r²SCAN, harmonic predicts that BeRu2W [Fm-3m] (element: Be) has a 1D u_rms(Be) at 298 K (r2SCAN) of 0.091 Å.